Within r2SCAN+rVV10, orthorhombic strontium niobium oxide Sr2NbO4 in Pbam, No. 55 (remark: the magnetic order is undecided) is found to have a magnetic moment per atom of 0.14 μB/atom.

Within PBE, tetragonal Fe6SiP in P4/mmm, No. 123 is found to have a magnetic moment per atom of 1.19 μB/atom.

Within r2SCAN, OsReCl6 in P-31m is found to have a magnetic moment per atom of 0.06 μB/atom.

Within r2SCAN, tetragonal LaLuAu4Cd2 intermetallic in P4/mmm, No. 123 is found to have a magnetic moment per atom of 0.00 μB/atom.